With PET-OMAD-S (machine-learned potential), we obtain for Hf3AlB8 in P6/mmm a bulk modulus K of 228 GPa.
With GGA-PBEsol, we obtain for Mg2Ni3N in R-3m a bulk modulus K of 143 GPa.
Calculations on V4CP3 in P63/mmc with r²SCAN yield a bulk modulus K of 207 GPa.
Calculations on Al2NP in R3m with GGA-PBE yield a bulk modulus K of 110 GPa.
Calculations on CsTlPo2 in I4/mcm with r²SCAN+rVV10 yield a bulk modulus K of 17 GPa.
Calculations on Ni3Pt3Ge2Si in P-62m (spin-paired calculation) with r²SCAN yield a bulk modulus K of 204 GPa.
Calculations on TiNiSi in F-43m with GGA-PBEsol yield a bulk modulus K of 170 GPa.
Calculations on HfTi in P4/mmm with PET-OMAD-S (machine-learned potential) yield a bulk modulus K of 91 GPa.
With r²SCAN, we obtain for ZrIn3 in Pm-3m a bulk modulus K of 81 GPa.
With r²SCAN+rVV10, we obtain for L21 Cu2HfAl a bulk modulus K of 153 GPa.
Calculations on rock-salt CsCl in Fm-3m with PET-OMAD-S (machine-learned potential) yield a bulk modulus K of 15 GPa. Experiment gives CsCl (phase not stated) a bulk modulus of 18.2 GPa (298 K, adiabatic, from single-crystal elastic constants, ultrasonic).
With GGA-PBEsol, we obtain for Sn2GeSi in P-4m2 a bulk modulus K of 56 GPa.